Computed values

YAlTiO5 (C2/c) by r2SCAN meta-GGA => electronic permittivity by r2SCAN 4.35
BaYCuSe3 (Pnma) by r2SCAN meta-GGA => electronic permittivity by r2SCAN 6.47
Cu3Ga3Te4Se2 (C2) by r2SCAN meta-GGA => electronic permittivity by r2SCAN 11.02
Zn2SnSiP4 (I-4) by r2SCAN meta-GGA => electronic permittivity by r2SCAN 9.99
AgGaSnS4 (I-4) by r2SCAN meta-GGA => electronic permittivity by r2SCAN 5.99
MgCo2S4 (Fd-3m) by r2SCAN meta-GGA => electronic permittivity by r2SCAN 10.69
Li3LuAt6 (C2/m) by r2SCAN meta-GGA => electronic permittivity by r2SCAN 4.70
Cs10MnGa9O20(OH)4 (P1) by r2SCAN meta-GGA => electronic permittivity by r2SCAN 3.15
Ga2AlN3 (Imm2) by r2SCAN meta-GGA => electronic permittivity by r2SCAN 5.01
CdZnInSbTe2 (Cc) by r2SCAN meta-GGA => electronic permittivity by r2SCAN 9.25